Within LDA, SrGe2Br3Cl3 (Cm) (remark: doubtful: it includes the strain energy of another functional's geometry) is found to have an energy of mixing from SrGe2Br6 and SrGe2Cl6 in the C2/m structure of -2.770 meV/atom.